Calculated properties

According to r²SCAN+U, CaAg3Ni4O12 (space group Im-3) has a unit-cell volume of 398.0 Å³ and a number of formula units Z of 2.